DFT results

At the PET-MAD level, Ba(OH)2·H2O [#6] shows a thermal pressure coefficient at room temperature from a machine-learning potential of 2.16 MPa/K.

At the PET-OMAD level, Tl2PbSb [#129] shows a thermal pressure coefficient at room temperature from a machine-learning potential of 2.82 MPa/K.

At the PET-OMat level, ErScWO6 [#149] shows a thermal pressure coefficient at room temperature from a machine-learning potential of 2.46 MPa/K.

At the PET-MAD level, ThRuPN [P4/nmm] shows a thermal pressure coefficient at room temperature from a machine-learning potential of 2.42 MPa/K.

According to PET-OMAD, LiCdBi [F-43m] has a thermal pressure coefficient at room temperature from a machine-learning potential of 1.96 MPa/K.

According to PET-OMAD, half-Heusler MgPtSb has a thermal pressure coefficient at room temperature from a machine-learning potential of 3.63 MPa/K.

According to PET-OMAD, Hf6N [R-3] has a thermal pressure coefficient at room temperature from a machine-learning potential of 2.39 MPa/K.

At the PET-MAD level, Lu4AgCu3O12 [#6] shows a thermal pressure coefficient at room temperature from a machine-learning potential of 3.52 MPa/K.

At the PET-MAD level, InVMoO7 [#146] shows a thermal pressure coefficient at room temperature from a machine-learning potential of 0.35 MPa/K.

According to PET-OMAD, WSiSb [C2/m] has a thermal pressure coefficient at room temperature from a machine-learning potential of 3.18 MPa/K.

According to PET-OMAD, Na2ZnSiSe4 [I-42m] has a thermal pressure coefficient at room temperature from a machine-learning potential of 2.95 MPa/K.

According to PET-OMAD, Ca3Ag3Sb2P [#189] has a thermal pressure coefficient at room temperature from a machine-learning potential of 4.00 MPa/K.